Calculated properties

Q: What does r2SCAN+rVV10 give for Ho₂O₂Se(0001) on an AlAs(110) substrate?
A: The ideal work of separation is 0.85 J m⁻², the minimum distance across the interface d_min is 1.78 Å and the dipole potential step across the interface is -1.56 eV.

Task: estimate the r2SCAN+rVV10 result for ZnSiN₂(100) on a MgV₂O₆(001) substrate.
Answer: ideal work of separation 1.28 J m⁻², minimum distance across the interface d_min 1.66 Å and dipole potential step across the interface 0.17 eV

Task: estimate the r2SCAN+rVV10 result for Ni₃C(101̄4) on a ZrRu(110) substrate, lattice match 2.
Answer: ideal work of separation 4.54 J m⁻², minimum distance across the interface d_min 1.98 Å and contact potential across the interface 1.15 eV

Task: estimate the r2SCAN+rVV10 result for a bilayer of As₂PO₅(OH).
Answer: W_sep 0.201 J m⁻², interlayer sliding stiffness 17.4 GPa/nm and interlayer gap between outermost atomic planes 1.589 Å

Task: estimate the r2SCAN+rVV10 result for R-3m RbLaS2(10-14) on I-42m Cu2CdSiTe4(001).
Answer: ideal work of separation 0.593 J m⁻², minimum distance across the interface d_min 2.22 Å and dipole potential step across the interface -1.15 eV

Q: What does r2SCAN+rVV10 give for TiN(100) on a LaMg₂(100) substrate, lattice match 2?
A: The ideal work of separation is 1.79 J m⁻², the minimum distance across the interface d_min is 2.08 Å and the contact potential across the interface is -0.634 eV.

Q: What does r2SCAN+rVV10 give for Cd(0001) on Al2O3(11−20) (corundum structure) (remark: this method failed a lab check: a work of adhesion's change between two substrates)?
A: The ideal work of separation is 0.59 J m⁻², the W_adh (upper limit 2 × metal surface energy) is 0.59 J m⁻² and the contact angle is 74 °.

Task: estimate the r2SCAN+rVV10 result for Co(0001) on ZrC(001) (rock salt structure).
Answer: ideal work of separation 2.88 J m⁻², W_adh (upper limit 2 × metal surface energy) 2.88 J m⁻², contact angle 83 ° and equilibrium interface separation deq 1.82 Å

Task: estimate the r2SCAN+rVV10 result for I4/m Hf5Te4(110) on I41/a SrMoO4(001) (remark: this method failed a lab check: work of separation).
Answer: ideal work of separation 0.87 J m⁻²

Q: What does r2SCAN+rVV10 give for F-43m BeS(110) on F-43m ZnSe(110)?
A: The ideal work of separation is 0.169 J m⁻², the minimum distance across the interface d_min is 3.39 Å and the dipole potential step across the interface is -0.0423 eV.

Q: What does r2SCAN+rVV10 give for Ccce AuSn4(001) on P63/mmc BN(0001) (remark: this method failed a lab check: work of separation)?
A: The ideal work of separation is 0.26 J m⁻².

Q: What does r2SCAN+rVV10 give for rhombohedral BaTiO₃(112̄0) on a ZrMo₂O₈(001) substrate?
A: The ideal work of separation is 1.14 J m⁻², the minimum distance across the interface d_min is 2.00 Å and the dipole potential step across the interface is -0.69 eV.

Task: estimate the r2SCAN+rVV10 result for MgO(100) on a Sr₃SiO₅(101) substrate.
Answer: ideal work of separation 0.96 J m⁻², minimum distance across the interface d_min 2.00 Å and dipole potential step across the interface 0.22 eV

Task: estimate the r2SCAN+rVV10 result for LiCl(100) on a NiF₂(100) substrate.
Answer: ideal work of separation 0.423 J m⁻², minimum distance across the interface d_min 1.84 Å and dipole potential step across the interface -0.771 eV

Q: What does r2SCAN+rVV10 give for TiTc(110) on an InAs(110) substrate (remark: this method failed a lab check: work of separation)?
A: The ideal work of separation is 2.57 J m⁻².

Q: What does r2SCAN+rVV10 give for zircon-structured YVO₄(100) with a Tl(0001) overlayer (remark: this method failed a lab check: a work of adhesion's change between two substrates)?
A: The ideal work of separation is 0.47 J m⁻², the W_adh (upper limit 2 × metal surface energy) is 0.47 J m⁻² and the contact angle is 90 °.

Q: What does r2SCAN+rVV10 give for Pt(100) on a NiGe(001) substrate?
A: The ideal work of separation is 4.04 J m⁻², the minimum distance across the interface d_min is 2.36 Å and the contact potential across the interface is 1.26 eV.

Task: estimate the r2SCAN+rVV10 result for Ru(0001) on a PrB₆(111) substrate.
Answer: ideal work of separation 3.30 J m⁻², minimum distance across the interface d_min 2.05 Å and contact potential across the interface 0.904 eV

Q: What does r2SCAN+rVV10 give for Cu₂CdGeSe₄(001) on a SrO(100) substrate?
A: The ideal work of separation is 0.616 J m⁻², the minimum distance across the interface d_min is 1.90 Å and the dipole potential step across the interface is 1.20 eV.

Q: What does r2SCAN+rVV10 give for Pnma Co2Si(001) on Pnma MoO3(100) (remark: this method failed a lab check: work of separation)?
A: The ideal work of separation is 1.31 J m⁻².

Q: What does r2SCAN+rVV10 give for rock salt-structured TiC(001) with a Sb(0001) overlayer?
A: The ideal work of separation is 0.580 J m⁻², the W_adh (upper limit 2 × metal surface energy) is 0.577 J m⁻², the contact angle is 22.8 ° and the equilibrium interface separation deq is 2.58 Å.

Task: estimate the r2SCAN+rVV10 result for Li(111) on a ZrRh₃(111) substrate, lattice match 3.
Answer: ideal work of separation 2.40 J m⁻², minimum distance across the interface d_min 2.45 Å and contact potential across the interface -1.61 eV

Task: estimate the r2SCAN+rVV10 result for Au(100) on an orthorhombic BaTiO₃(100) substrate (remark: this method failed a lab check: work of separation).
Answer: ideal work of separation 0.992 J m⁻²

Q: What does r2SCAN+rVV10 give for bcc W(110) on a ScAlN₂(110) [wurtzite (10-10)] substrate (remark: this method failed a lab check: work of separation)?
A: The ideal work of separation is 2.59 J m⁻².

Q: What does r2SCAN+rVV10 give for MgO(100) on a SrO(100) substrate?
A: The ideal work of separation is 0.51 J m⁻², the minimum distance across the interface d_min is 2.20 Å and the dipole potential step across the interface is 0.82 eV.

Task: estimate the r2SCAN+rVV10 result for AgYTe₂(101) on a BaMoO₄(101) substrate.
Answer: ideal work of separation 0.38 J m⁻², minimum distance across the interface d_min 2.15 Å and dipole potential step across the interface 1.51 eV

Q: What does r2SCAN+rVV10 give for HfSe₂(0001) on a GaP(110) substrate, lattice match 3?
A: The ideal work of separation is 0.225 J m⁻², the minimum distance across the interface d_min is 3.40 Å and the dipole potential step across the interface is 0.0195 eV.

Task: estimate the r2SCAN+rVV10 result for MoO₃(100) on a KErTe₂(101̄4) substrate.
Answer: ideal work of separation 0.539 J m⁻², minimum distance across the interface d_min 2.21 Å and dipole potential step across the interface 1.98 eV

Q: What does r2SCAN+rVV10 give for ZnSe(100) on a LiCoO₂(101̄4) substrate?
A: The ideal work of separation is 0.91 J m⁻², the minimum distance across the interface d_min is 1.98 Å and the dipole potential step across the interface is 0.75 eV.

Task: estimate the r2SCAN+rVV10 result for NaCl(100) on an orthorhombic BaTiO₃(100) substrate.
Answer: ideal work of separation 1.13 J m⁻², minimum distance across the interface d_min 2.50 Å and dipole potential step across the interface -0.0809 eV

Q: What does r2SCAN+rVV10 give for MoO₃(100) on a cubic CdS(100) substrate?
A: The ideal work of separation is 0.29 J m⁻², the minimum distance across the interface d_min is 2.49 Å and the dipole potential step across the interface is 1.36 eV.

Task: estimate the r2SCAN+rVV10 result for CuMnAs(110) on a 4H SiC(0001)A substrate (remark: this method failed a lab check: work of separation).
Answer: ideal work of separation 2.66 J m⁻²